Compound, Space group, Functional, Result
DyFe6Ge6, Cmcm, r2SCAN, volume of the conventional unit cell (Z = 4) 740.0 Å³
CdMg3S3Se, R3m, HSE06, volume of the conventional unit cell (hexagonal axes) 582.5 Å³; number of atoms in the cell 24